{"compound": "Al4Ag4Ca3", "space_group": "I-43m, #217", "method": "r²SCAN", "volume of the conventional unit cell (Z = 2) [Å³]": 497.6, "volume per atom [Å³]": 22.62}
{"compound": "Zn2W3O8", "space_group": "R-3m", "method": "r2SCAN+U", "volume of the conventional unit cell (hexagonal axes, 78 atoms) [Å³]": 879.8}
{"compound": "Fe2CuLiTe4", "space_group": "I-42m, #121", "method": "r2SCAN+rVV10", "volume of the conventional unit cell [Å³]": 432.6, "number of atoms in the cell": 16}
{"compound": "Li3Ti8N12", "space_group": "Cmmm", "method": "r²SCAN", "volume of the conventional unit cell (46 atoms) [Å³]": 444.8}